Calculated properties

1. BaZrS3 (space group P63/mmc): r²SCAN+rVV10 energy above hull 81 meV/atom, cohesive energy 5.57 eV/atom, density 4.26 g/cm³
2. RbMnBr3 (space group P63cm): r²SCAN with spin–orbit coupling magnetic anisotropy constant -0.086 MJ/m³, magnetic anisotropy energy -0.083 meV per magnetic atom
3. Li (110)/anti-rutile-structured Ti2N (110) interface: r²SCAN+rVV10 work of separation 2.22 J/m², work of adhesion (at most twice the metal's surface energy) 1.10 J/m², contact angle 0 degrees, spacing 1.49 Å
4. Ni3Pd2Ta (space group Cmmm, no. 65): DFT (r2SCAN) states at the Fermi level per eV per atom of its element (Ta 5d) 0.46, states at the Fermi level per eV per atom of its element (Ni 3d) 0.50, states at the Fermi level per eV per atom of its element (Pd 4d) 0.29